First-principles data

PBEsol run on CoH₆K₂Mg (112̄0) surface (P3̄m1), film thickness 8.6 Å finished: electronic density of states near the Fermi level (within about 0.2 eV) = 0.333 states/eV per atom
r2SCAN+rVV10 run on BaBr₆InY (P3̄1c) finished: energy above the ground-state hull = 73 meV per atom, energy of cohesion = 3.91 eV atom⁻¹, density = 3.96 g/cm³
r2SCAN+rVV10 run on Se₁₂Te₁₇ (P1) finished: conduction-band density-of-states effective mass = 2.3 m0, NC (300 K) = 9e+19 per cm³, gap to the next-higher conduction band = 0.11 eV, effective hole mass = 1.2 m0, hole DOS mass mdh = 2.3 m0, effective density of states in the valence band at 300 K = 9e+19 per cm³
r²SCAN run on Fe3Ge (I4/mmm) finished: bare Drude plasma energy = 6.23 eV, energy of the lowest plasmon mode = 18.89 eV, plasmonic quality factor −ε1/ε2 at 633 nm = 0.24, solar absorptance αs (opaque) = 38 %, daylight transmittance of a 10 nm film = 30 %, width of the hyperbolic region = 0.00 eV